According to PBEsol+DMFT, Pt3Ir2Co5 (P3m1) (+1.5% biaxial strain in the (0001) plane) has a Sommerfeld coefficient of 168.6 mJ/(mol K²). According to PBEsol+DMFT, VBiO3 (Pm-3m) (on the lattice of AlBiO3) has a Sommerfeld coefficient of 21.050 mJ/(mol K²). At the PBEsol+DMFT level, tetragonal MgCu2VTe4 (I-42m) (constrained to the MgCu2SnTe4 lattice) shows a Sommerfeld coefficient of 58.616 mJ/(mol K²). According to DFT-r2SCAN, orthorhombic CaLa2Ni (Cmcm) has an E_above_hull of 60 meV/atom, a cohesive energy per atom of 3.75 eV per atom, a total DOS at the Fermi energy of 0.80 per eV per atom, a bare electronic specific heat coefficient γ of 7.56 mJ/(mol K²) and a mass per unit volume of 5.17 g/cc. At the DFT-r2SCAN level, tetragonal CrMn3 (P-4m2) shows an E_above_hull of 118 meV/atom, a cohesive energy per atom of 3.17 eV per atom, a total DOS at the Fermi energy of 0.50 per eV per atom, a bare electronic specific heat coefficient γ of 4.72 mJ/(mol K²) and a mass per unit volume of 6.12 g/cc. According to DFT-r2SCAN, orthorhombic Ti4Mn3Pt (Pmmm) has a cohesive energy per atom of 4.64 eV per atom, a total DOS at the Fermi energy of 0.45 per eV per atom, a bare electronic specific heat coefficient γ of 8.56 mJ/(mol K²), a mass per unit volume of 8.27 g/cc and a formation energy with SOC of -0.374 eV per atom. At the r2SCAN+U level, ScIn2VO6 (R3) shows a constant-volume heat capacity (Cv, 50 K) of 24 J/(mol K), a constant-volume heat capacity (Cv, 100 K) of 74 J/(mol K), a constant-volume heat capacity (Cv, 200 K) of 155 J/(mol K), a constant-volume heat capacity (Cv, 298 K) of 196 J/(mol K), a constant-volume heat capacity (Cv, 600 K) of 234 J/(mol K) and a constant-volume heat capacity (Cv, 1000 K) of 243 J/(mol K). At the DFT-r2SCAN level, Ca3Zn11 (Immm) shows an E_above_hull of 9 meV/atom, a cohesive energy per atom of 1.87 eV per atom, a total DOS at the Fermi energy of 0.35 per eV per atom, a bare electronic specific heat coefficient γ of 11.5 mJ/(mol K²) and a mass per unit volume of 5.52 g/cc. At the DFT-r2SCAN level, tetragonal Fe5IrSi2 (P-4m2) shows an E_above_hull of 11 meV/atom, a cohesive energy per atom of 5.27 eV per atom, a total DOS at the Fermi energy of 0.62 per eV per atom, a bare electronic specific heat coefficient γ of 11.76 mJ/(mol K²), a mass per unit volume of 9.40 g/cc and a formation energy with SOC of -0.294 eV per atom. According to DFT-r2SCAN, cubic Hf6Co7Ga16 (Fm-3m) has an E_above_hull of 60 meV/atom, a cohesive energy per atom of 4.39 eV per atom, a total DOS at the Fermi energy of 0.60 per eV per atom, a bare electronic specific heat coefficient γ of 41.2 mJ/(mol K²), a mass per unit volume of 10.19 g/cc and a formation energy with SOC of -0.369 eV per atom. According to DFT-r2SCAN, monoclinic Gd2Si2O7 (P21/c) has a constant-volume heat capacity (Cv, 50 K) of 34 J/(mol K), a constant-volume heat capacity (Cv, 100 K) of 82 J/(mol K), a constant-volume heat capacity (Cv, 200 K) of 150 J/(mol K), a constant-volume heat capacity (Cv, 298 K) of 190 J/(mol K), a constant-volume heat capacity (Cv, 600 K) of 243 J/(mol K) and a constant-volume heat capacity (Cv, 1000 K) of 262 J/(mol K). At the r2SCAN, harmonic, at constant volume level, trigonal PdAuIn2 (P-3m1) shows a molar heat capacity at constant volume at 298 K (harmonic, r²SCAN) of 97.2 J/(mol K). According to DFT-r2SCAN, cubic Sc3PdN (Pm-3m) has an E_above_hull of 86 meV/atom, a cohesive energy per atom of 5.38 eV per atom, a total DOS at the Fermi energy of 0.80 per eV per atom, a bare electronic specific heat coefficient γ of 9.45 mJ/(mol K²) and a mass per unit volume of 5.07 g/cc. According to PBEsol+DMFT, orthorhombic SrMn2N3 (Cmcm) (ε_biax = -0.75% in the (010) plane) has a Sommerfeld coefficient of 17.814 mJ/(mol K²). According to DFT-r2SCAN, tetragonal La4CeN5 (I4) has an E_above_hull of 2 meV/atom, a cohesive energy per atom of 5.93 eV per atom, a total DOS at the Fermi energy of 0.32 per eV per atom, a bare electronic specific heat coefficient γ of 7.6 mJ/(mol K²) and a mass per unit volume of 7.06 g/cc. According to DFT-r2SCAN, Mg2NiCuGa4 (Amm2) has an E_above_hull of 2 meV/atom, a cohesive energy per atom of 3.18 eV per atom, a total DOS at the Fermi energy of 0.25 per eV per atom, a bare electronic specific heat coefficient γ of 4.64 mJ/(mol K²) and a mass per unit volume of 6.01 g/cc. At the DFT-r2SCAN level, orthorhombic MgRuO4 (Pnc2) shows a constant-volume heat capacity (Cv, 50 K) of 9.0 J/(mol K), a constant-volume heat capacity (Cv, 100 K) of 36.0 J/(mol K), a constant-volume heat capacity (Cv, 200 K) of 85.2 J/(mol K), a constant-volume heat capacity (Cv, 298 K) of 111.6 J/(mol K), a constant-volume heat capacity (Cv, 600 K) of 138.0 J/(mol K) and a constant-volume heat capacity (Cv, 1000 K) of 145.2 J/(mol K). According to DFT-r2SCAN, La3Pd6Zn2Al (P-3m1) has an E_above_hull of 107 meV/atom, a cohesive energy per atom of 4.30 eV per atom, a total DOS at the Fermi energy of 0.48 per eV per atom, a bare electronic specific heat coefficient γ of 13.7 mJ/(mol K²) and a mass per unit volume of 8.09 g/cc. According to PBEsol+DMFT, tetragonal NaTiSe2 (I-4m2) has a Sommerfeld coefficient of 19.800 mJ/(mol K²). According to DFT-r2SCAN, Ca3Ga2P4 (C2/c) has a vibrational entropy S_vib at T = 50 K of 19.8 J/(mol K), a vibrational entropy S_vib at T = 100 K of 77.4 J/(mol K), a vibrational entropy S_vib at T = 200 K of 185.4 J/(mol K), a vibrational entropy S_vib at T = 298 K of 263.7 J/(mol K), a vibrational entropy S_vib at T = 600 K of 412.2 J/(mol K) and a vibrational entropy S_vib at T = 1000 K of 525.6 J/(mol K). According to r2SCAN+rVV10, LaYTe2 (R3m) has an E_above_hull of 54 meV/atom, a cohesive energy per atom of 5.05 eV per atom, a total DOS at the Fermi energy of 0.37 per eV per atom, a bare electronic specific heat coefficient γ of 3.48 mJ/(mol K²), a mass per unit volume of 6.36 g/cc and a formation energy with SOC of -1.649 eV per atom. According to DFT-r2SCAN, monoclinic Ce2NpTaN6 (P21/c) has an E_above_hull of 32 meV/atom, a cohesive energy per atom of 6.42 eV per atom, a total DOS at the Fermi energy of 0.66 per eV per atom, a bare electronic specific heat coefficient γ of 15.6 mJ/(mol K²), a mass per unit volume of 9.62 g/cc and a formation energy with SOC of -1.547 eV per atom. At the r2SCAN+rVV10 level, melt-quenched amorphous indium silicon zinc oxide (In0.5Si0.3Zn0.2O1.55) (remark: a learned potential made the glass) shows a vibrational entropy S_vib at 300 K of 2.39 k_B per atom and a zero-point energy (ZPE) of 74.9 meV/atom. According to DFT-r2SCAN, tetragonal RuRh4Pt5 (P4/mmm) has an E_above_hull of 26 meV/atom, a cohesive energy per atom of 5.65 eV per atom, a total DOS at the Fermi energy of 1.50 per eV per atom, a bare electronic specific heat coefficient γ of 35.4 mJ/(mol K²), a mass per unit volume of 17.06 g/cc and a cohesive energy Ec including the spin-orbit interaction of 5.29 eV per atom. At the DFT-r2SCAN level, amorphous Co89Hf11 (remark: a learned potential made the glass; some cells are partly ordered) shows a vibrational entropy S_vib at 300 K of 3.82 k_B per atom and a zero-point energy (ZPE) of 33.9 meV/atom. According to r2SCAN+U, MnFe3O5 (Cmcm) has a vibrational entropy S_vib at T = 50 K of 8.1 J/(mol K), a vibrational entropy S_vib at T = 100 K of 37.8 J/(mol K), a vibrational entropy S_vib at T = 200 K of 112.5 J/(mol K), a vibrational entropy S_vib at T = 298 K of 178.2 J/(mol K), a vibrational entropy S_vib at T = 600 K of 317.7 J/(mol K) and a vibrational entropy S_vib at T = 1000 K of 428.4 J/(mol K). At the DFT-r2SCAN level, cubic Ba2PtInO6 (Fm-3m) shows an E_above_hull of 8 meV/atom, a cohesive energy per atom of 4.85 eV per atom, a total DOS at the Fermi energy of 0.51 per eV per atom, a bare electronic specific heat coefficient γ of 12.0 mJ/(mol K²), a mass per unit volume of 8.08 g/cc and a formation energy with SOC of -1.956 eV per atom. At the DFT-r2SCAN level, orthorhombic CuAl (Pmmn) shows an E_above_hull of 83 meV/atom, a cohesive energy per atom of 3.90 eV per atom, a total DOS at the Fermi energy of 0.18 per eV per atom, a bare electronic specific heat coefficient γ of 0.86 mJ/(mol K²) and a mass per unit volume of 5.70 g/cc. In the lab, CuAl (η, C2/m) shows a density of 5.31 g/cm³. According to DFT-r2SCAN, orthorhombic MoRuP (Pnma) has an E_above_hull of 0.0 meV/atom, a cohesive energy per atom of 5.67 eV per atom, a total DOS at the Fermi energy of 0.41 per eV per atom, a bare electronic specific heat coefficient γ of 2.88 mJ/(mol K²) and a mass per unit volume of 9.36 g/cc. At the DFT-r2SCAN level, orthorhombic CaMg3O4 (Cmmm) shows a lowest optical phonon frequency at Γ (imaginary shown as negative) of 209.0 1/cm, an isotropically averaged linear thermal expansion coefficient (TEC) at 300 K of 11.54 ×10⁻⁶ K⁻¹, a thermodynamic Grüneisen parameter γth at 300 K of 1.708, an isobaric heat capacity at 300 K of 157.04 J/(mol K) and an entropy at 298.15 K of 124.88 J/(mol K). According to r2SCAN+rVV10, tetragonal Ca2Eu2BiAsO (I4mm) has an E_above_hull of 11 meV/atom, a cohesive energy per atom of 4.39 eV per atom, a total DOS at the Fermi energy of 0.08 per eV per atom, a bare electronic specific heat coefficient γ of 1.26 mJ/(mol K²), a mass per unit volume of 6.35 g/cc and a formation energy with SOC of -1.858 eV per atom. According to PBEsol+DMFT, a (100) thin film of Zr2Co2Sn (~11 Å thick, indexed on the ordered crystal's axes, outermost Co replaced by Fe) has a Sommerfeld coefficient of 16.680 mJ/(mol K²).